Crystal, Space group, Functional, Remark, Magnetic moment [μB per formula unit]
B2 La1 Pt6, P6/mmm, r2SCAN meta-GGA, -, 0.00
Ag1 Cu1 Mg1 S4 Si1, Pc, HSE06 hybrid DFT, -, 0.00
CuMnO3, Im-3, r2SCAN meta-GGA, the magnetic order is undecided, 2.19
MnFe3Co, Imm2, DFT-LDA, doubtful; another spin order may be lower, 0.62